Calculated properties

Formula, Symmetry, Theory, Vibrational entropy (50 K) [J/(mol K)], Vibrational entropy (100 K) [J/(mol K)], Vibrational entropy (200 K) [J/(mol K)], Vibrational entropy (298 K) [J/(mol K)], Vibrational entropy (600 K) [J/(mol K)], Vibrational entropy (1000 K) [J/(mol K)]
hexagonal AuTaS2, P-6m2, r2SCAN, 19.6, 46.0, 90.0, 122.8, 187.6, 237.6